At the r2SCAN+rVV10 level, glassy Al$_{0.55}$La$_{0.23}$Mg$_{0.22}$O$_{1.249}$N$_{0.094}$ (remark: a learned potential made the glass) shows a mean Born charge of Al of 2.60 e, a mean Born charge of La of 3.93 e, a mean Born charge of Mg of 2.02 e, a mean Born charge of N of -2.26 e and a mean Born charge of O of -2.05 e.

According to r2SCAN+rVV10, amorphous Ta76Bi24 oxide (remark: a learned potential made the glass) has a mean Born charge of Bi of 4.34 e, a mean Born charge of O of -2.53 e and a mean Born charge of Ta of 6.11 e.

According to r2SCAN+rVV10, glassy Si$_{0.69}$B$_{0.31}$O$_{1.459}$N$_{0.257}$ (remark: a learned potential made the glass; the cells have voids) has a mean Born charge of B of 2.08 e, a mean Born charge of N of -1.86 e, a mean Born charge of O of -1.61 e and a mean Born charge of Si of 3.17 e.

At the r2SCAN+rVV10 level, glassy 57.7Ta$_{2}$O$_{5}$·29.3ZrO$_{2}$·4.9Al$_{2}$O$_{3}$·8.1SiO$_{2}$ (remark: a learned potential made the glass) shows a mean Born charge of Al of 3.41 e, a mean Born charge of O of -2.43 e, a mean Born charge of Si of 3.98 e, a mean Born charge of Ta of 6.01 e and a mean Born charge of Zr of 5.28 e.

At the r2SCAN+rVV10 level, glassy (ZnO)$_{0.806}$(WO$_{3}$)$_{0.147}$(Ga$_{2}$O$_{3}$)$_{0.047}$ (remark: a learned potential made the glass) shows a mean Born charge of Ga of 2.90 e, a mean Born charge of O of -2.02 e, a mean Born charge of W of 5.28 e and a mean Born charge of Zn of 2.17 e.

According to r2SCAN+rVV10, glassy 41.8Al$_{2}$O$_{3}$·58.2ZrO$_{2}$ (remark: a learned potential made the glass) has a mean Born charge of Al of 2.95 e, a mean Born charge of O of -2.19 e and a mean Born charge of Zr of 4.85 e.

According to r2SCAN+rVV10, glassy 84.4HfO$_{2}$·9.2Lu$_{2}$O$_{3}$·6.4Al$_{2}$O$_{3}$ (remark: a learned potential made the glass) has a mean Born charge of Al of 3.03 e, a mean Born charge of Hf of 4.89 e, a mean Born charge of Lu of 3.81 e and a mean Born charge of O of -2.41 e.

At the r2SCAN+rVV10 level, glassy Si$_{30}$N$_{38}$H$_{32}$ (at.%, ρ = 2.522 g/cm³) (remark: a learned potential made the glass) shows a mean Born charge of H of -0.06 e, a mean Born charge of N of -2.29 e and a mean Born charge of Si of 2.98 e.

According to r2SCAN+rVV10, glassy 73.4SiO$_{2}$·20.3Al$_{2}$O$_{3}$·6.3P$_{2}$O$_{5}$ (remark: a learned potential made the glass) has a mean Born charge of Al of 2.72 e, a mean Born charge of O of -1.63 e, a mean Born charge of P of 3.54 e and a mean Born charge of Si of 3.18 e.

At the r2SCAN+rVV10 level, glassy 52.8Al$_{2}$O$_{3}$·42.5ZrO$_{2}$·4.7Nb$_{2}$O$_{5}$ (remark: a learned potential made the glass) shows a mean Born charge of Al of 2.91 e, a mean Born charge of Nb of 5.46 e, a mean Born charge of O of -2.13 e and a mean Born charge of Zr of 4.82 e.

According to r2SCAN+rVV10, glassy 66.7SiO$_{2}$·20K$_{2}$O·13.3Na$_{2}$O (remark: a learned potential made the glass) has a mean Born charge of K of 1.16 e, a mean Born charge of Na of 1.04 e, a mean Born charge of O of -1.61 e and a mean Born charge of Si of 2.91 e.

According to r2SCAN+rVV10, amorphous Sn57Al35Zn8 oxide (remark: a learned potential made the glass) has a mean Born charge of Al of 2.96 e, a mean Born charge of O of -2.02 e, a mean Born charge of Sn of 4.04 e and a mean Born charge of Zn of 2.21 e.

According to r2SCAN+rVV10, amorphous Hf58Si25Nb17 oxide (remark: a learned potential made the glass) has a mean Born charge of Hf of 4.91 e, a mean Born charge of Nb of 5.55 e, a mean Born charge of O of -2.25 e and a mean Born charge of Si of 3.64 e.

According to r2SCAN+rVV10, amorphous Zn67Sn33 oxide (remark: a learned potential made the glass) has a mean Born charge of O of -2.07 e, a mean Born charge of Sn of 3.96 e and a mean Born charge of Zn of 2.16 e.

According to r2SCAN+rVV10, glassy Ga$_{26}$Ge$_{12}$Te$_{62}$ (remark: a learned potential made the glass) has a mean Born charge of Ga of 2.30 e, a mean Born charge of Ge of 2.09 e and a mean Born charge of Te of -1.39 e.